HSE06 gives Ag2CdGeTe3S [P1, triclinic] a volume of 29.9 Å³ per atom.
SevenNet-l3i5 (machine-learned potential) predicts that MgSc2HfO6 [R-3, rhombohedral] has a K0 of 118 GPa.
r²SCAN gives Li4CaAs2 [R-3m, rhombohedral] an in-plane (ab) hole effective mass of 0.37 m0 and a mh* along c of 1.7 m0.
r²SCAN gives Ca2CuRuO6 [P21/c, monoclinic] (at 300 kelvin) a cutoff frequency for 50% of the phonon heat transport in 100 nm grains of 91 cm^-1 and a cutoff frequency for 90% of the phonon heat transport in 100 nm grains of 225 cm^-1.
r2SCAN+U predicts that FeNbO3F [P21/m] (at 300 K) has a cutoff frequency for 50% of the phonon heat transport in 100 nm grains of 82 cm^-1 and a cutoff frequency for 90% of the phonon heat transport in 100 nm grains of 592 cm^-1.
r²SCAN predicts that CaPtSbO6 [P-31c, trigonal] has a total magnetic moment per atom of 0.11 μB/atom.
r²SCAN gives a (001)-oriented surface of Mg2Ta2O7 [P-1, triclinic] (half a layer of O termination above O and Mg, from the bulk band edges) a surface electron affinity χ of 3.41 eV.
r2SCAN+rVV10 predicts that C8H8Ag2N6O11Zn [P-1, triclinic] has a volume of 10.0 Å³ per atom.